DFT results

crystal  symmetry  experiment  theory  result
GaLa6Pd2  Immm  -  DFT-r2SCAN  E_above_hull 44 meV/atom; energy of cohesion 4.36 eV per atom; DOS(E_F) 0.92 per eV per atom; band value of the electronic specific heat coefficient 19.53 mJ/(mol K²); crystallographic density D_x 6.78 g/cm3
Nb3S5  P1  -  DFT-r2SCAN  E_above_hull 0.0 meV/atom; energy of cohesion 5.57 eV per atom; DOS(E_F) 0.06 per eV per atom; band value of the electronic specific heat coefficient 1.04 mJ/(mol K²); crystallographic density D_x 4.95 g/cm3
Ga5Mn2V  I4/mmm  -  DFT-r2SCAN  E_above_hull 81 meV/atom; energy of cohesion 3.34 eV per atom; DOS(E_F) 0.41 per eV per atom; band value of the electronic specific heat coefficient 7.68 mJ/(mol K²); crystallographic density D_x 7.32 g/cm3
Ga2SZr4  C2/m  -  DFT-r2SCAN  E_above_hull 30 meV/atom; energy of cohesion 5.44 eV per atom; DOS(E_F) 0.69 per eV per atom; band value of the electronic specific heat coefficient 11.34 mJ/(mol K²); crystallographic density D_x 6.52 g/cm3
BaMg3Sn2  C2/m  -  DFT-r2SCAN  E_above_hull 16 meV/atom; energy of cohesion 2.75 eV per atom; DOS(E_F) 0.24 per eV per atom; band value of the electronic specific heat coefficient 3.36 mJ/(mol K²); crystallographic density D_x 4.29 g/cm3; formation energy with SOC -0.470 eV per atom
Y8PtSb3Te4  R-3m  -  r2SCAN+rVV10  E_above_hull 37 meV/atom; energy of cohesion 5.19 eV per atom; DOS(E_F) 0.36 per eV per atom; band value of the electronic specific heat coefficient 13.6 mJ/(mol K²); crystallographic density D_x 6.38 g/cm3; formation energy with SOC -1.484 eV per atom
AlBaGe  P-6m2  -  DFT-r2SCAN  E_above_hull 0.0 meV/atom; energy of cohesion 3.74 eV per atom; DOS(E_F) 0.46 per eV per atom; band value of the electronic specific heat coefficient 3.27 mJ/(mol K²); crystallographic density D_x 4.61 g/cm3
Ti2S3 (titanium(III) sulfide)  P21/m  Ti2S3 (phase not stated): density 3.58 g/cm³  DFT-r2SCAN  E_above_hull 23 meV/atom; energy of cohesion 5.26 eV per atom; DOS(E_F) 0.28 per eV per atom; band value of the electronic specific heat coefficient 3.35 mJ/(mol K²); crystallographic density D_x 3.56 g/cm3
NaCuUS4  P21/m  -  DFT-r2SCAN  E_above_hull 73 meV/atom; energy of cohesion 4.34 eV per atom; DOS(E_F) 0.15 per eV per atom; band value of the electronic specific heat coefficient 2.52 mJ/(mol K²); crystallographic density D_x 5.17 g/cm3; formation energy with SOC -1.165 eV per atom
AuHf4Sb  C2/m  -  DFT-r2SCAN  E_above_hull 96 meV/atom; energy of cohesion 5.63 eV per atom; DOS(E_F) 0.51 per eV per atom; band value of the electronic specific heat coefficient 7.20 mJ/(mol K²); crystallographic density D_x 13.62 g/cm3; formation energy with SOC -0.410 eV per atom
NiRh4Ir2Pt2  C2/m  -  DFT-r2SCAN  E_above_hull 57 meV/atom; energy of cohesion 5.78 eV per atom; DOS(E_F) 1.14 per eV per atom; band value of the electronic specific heat coefficient 24.21 mJ/(mol K²); crystallographic density D_x 16.53 g/cm3; formation energy with SOC -0.010 eV per atom
RhV7  I4/mmm  -  DFT-r2SCAN  E_above_hull 0.0 meV/atom; energy of cohesion 4.98 eV per atom; DOS(E_F) 0.83 per eV per atom; band value of the electronic specific heat coefficient 15.60 mJ/(mol K²); crystallographic density D_x 7.25 g/cm3